First-principles data

Within r2SCAN, CaScSn2 [Amm2] is found to have a cell volume V of 213.2 Å³, a number of formula units Z of 2 and a volume per atom of 26.65 Å³.
Within PET-OMat-S (machine-learned potential), B2 CoFe [Pm-3m] is found to have a cell volume V (2 atoms) of 22.95 Å³.
C6H2Cl3NO2 [P-1, #2] was studied in r²SCAN+rVV10, where its cell volume V (Z = 4) equals 775.0 Å³.
Within r2SCAN, MgZrCuAg [F-43m, #216] is found to have a cell volume V (Z = 4) of 280.6 Å³ and a volume per atom of 17.54 Å³.